First-principles data

SrPdZn11 (C2/m) by r2SCAN => plasma energy ħω_p 5.50 eV, root mean square (RMS) electron velocity on the Fermi surface 7.21 ×10⁵ m/s, ρ_0 × λ 12.7 ×10⁻¹⁶ Ω m², ħω_p,min 4.81 eV, Drude plasma energy (maximum over directions) 6.39 eV, ρλ product along the best axis 10.3 ×10⁻¹⁶ Ω m²
Ca5RhPd2 (Pbam) by r2SCAN => density of states at the Fermi level 0.48 per eV per atom